Computed values

[rVV10] Ga2B4N5Sb (P3m1): unit cell volume (Z = 1) = 136.9 Å³